{"compound": "BaSrTi2O6", "space_group": "Amm2, orthorhombic", "method": "PBEsol", "conventional cell volume [Å³]": 247.1, "number of atoms in the cell": 20}
{"compound": "In2PAs", "space_group": "P-4m2", "method": "PBEsol+D3(BJ)", "conventional cell volume [Å³]": 106.0, "number of formula units Z": 1}